triclinic Hf₇O₁₆Os (0 1 0) surface [P1] / DFT (r2SCAN) (remark: may be polar) / E_surf: 1.43 J/m2
orthorhombic AuFrSe (1 0 0) surface [Cmcm], 14.6 Å thick / r2SCAN+D4 / E_surf: 0.22 J/m2
orthorhombic O₄S₂Sc₄Te (1 0 1) surface [Amm2] / DFT (r2SCAN) (remark: may be polar) / E_surf: 0.54 J/m2
tetragonal Rh₄Sc₄Y₅ (1 0 1) surface [I4/m], 7.8 Å thick / PET-MAD-S 1.6 (machine-learned potential) / E_surf: 1.12 J/m2
monoclinic Cs₂Hg₂SnTe₄ (0 1 0) surface [C2/m], 9.4 Å thick / vdW-DF3-opt2 (remark: doubtful: it includes the strain energy of another functional's geometry) / E_surf: 0.31 J/m2
tetragonal Al₂Ga₂Yb (1 0 3) surface [I4/mmm], top layer Al, then Ga / DFT (r2SCAN) / E_surf: 0.81 J/m2
CuAlTeS [Cc], (20-1) surface / r2SCAN+rVV10 / E_surf: 0.60 J/m2
cubic Ca₃OSi (1 0 0) surface [Pm3̄m], top layer half a plane of Ca₂O, then CaSi / DFT (r2SCAN) (remark: The ionisation energy lies outside the usual range, so it may be wrong) / E_surf: 1.03 J/m2
tetragonal Mg₃Rh₄W (1 0 0) surface [I4/mmm], 6.5 Å thick / WC (remark: doubtful: it includes the strain energy of another functional's geometry) / E_surf: 2.07 J/m2
monoclinic BiS₆Sb₃ (1 0 0) surface [P2₁/m], top layer Sb, then 2 S, Sb and S / r2SCAN+rVV10 / E_surf: 0.30 J/m2
rhombohedral BaGe₇P₁₂ (101̄1) surface [R3̄], top layer half a plane of Ba, then Ge / DFT (r2SCAN) / E_surf: 0.68 J/m2
monoclinic Co₅Ga (0 1 0) surface [C2/m], top layer half a plane of CoGa, then 2 Co / DFT (r2SCAN) / E_surf: 2.23 J/m2
orthorhombic Ge₃MnO₈ (1 0 0) surface [Cmmm] / DFT (r2SCAN) / E_surf: 1.21 J/m2
monoclinic ordered PdTeSe₀.₅S₀.₅ (1 0 0) surface [P2₁], 6.1 Å thick / DFT-PBEsol / E_surf: 0.25 J/m2
trigonal Ca₂RaSb₂ (101̄1) surface [P3̄m1], 11.9 Å thick / SCAN (remark: doubtful: it includes the strain energy of another functional's geometry) / E_surf: 0.41 J/m2
MgTiNi2Bi2 [I-42d], (102) surface, no spin / DFT (r2SCAN) / E_surf: 1.19 J/m2
orthorhombic La₃Ni₄Si₄ (0 1 7) surface [Immm], spin-unpolarized / DFT (r2SCAN) / E_surf: 1.17 J/m2
tetragonal EuGe₂Ru₂ (1 0 1) surface [I4/mmm], top layer half a plane of Eu, then Ru / DFT (r2SCAN) / E_surf: 1.87 J/m2
rhombohedral AlGaO₆Zn₃ (112̄6) surface [R3m] / DFT (r2SCAN) / E_surf: 1.35 J/m2
orthorhombic BeRuSi (1 1 3) surface [Fdd2] / DFT (r2SCAN) (remark: may be polar) / E_surf: 2.39 J/m2
hexagonal Co2Ge [P63/mmc], (10-13) surface / DFT (r2SCAN) (remark: perhaps lowered by a distortion) / E_surf: 1.47 J/m2
C15 CaPd₂ (3 1 1) surface [Fd3̄m] / DFT (r2SCAN) / E_surf: 1.24 J/m2
B2 AlPd (2 1 1) surface [Pm3̄m] / DFT (r2SCAN) / E_surf: 1.54 J/m2
tetragonal Cu₂La₃Sb₄ (1 0 3) surface [I4̄2d] / DFT (r2SCAN) / E_surf: 0.83 J/m2
hexagonal Au₅Ba (112̄1) surface [P6/mmm], top layer half a plane of Au, then BaAu₄ / DFT (r2SCAN) / E_surf: 0.70 J/m2
orthorhombic BaClO₂Sb (0 1 0) surface [Cmcm], top layer half a plane of Cl, then Ba / DFT (r2SCAN) / E_surf: 0.38 J/m2
orthorhombic BeFeSi (0 0 1) surface [Pnma], spin-unpolarized / DFT (r2SCAN) / E_surf: 2.23 J/m2
orthorhombic AlCu₄Si (1 0 0) surface [Amm2] / DFT (r2SCAN) / E_surf: 1.07 J/m2
trigonal ordered LaPd₂In₀.₅Ga₀.₅ (101̄0) surface [P3̄m1], top layer half a plane of InGa, then LaPd₂ / DFT (r2SCAN) / E_surf: 1.17 J/m2
cubic Ni₂ScZr (1 1 0) surface [Fm3̄m], 8.9 Å thick / optB86b-vdW (remark: doubtful: it includes the strain energy of another functional's geometry) / E_surf: 1.60 J/m2
orthorhombic AlGe₅Ni₃Zn (1 0 1) surface [Immm], spin-unpolarized / DFT (r2SCAN) / E_surf: 0.94 J/m2
trigonal CSc₄ (101̄2) surface [P3̄m1], top layer half a plane of C, then Sc / DFT (r2SCAN) / E_surf: 1.56 J/m2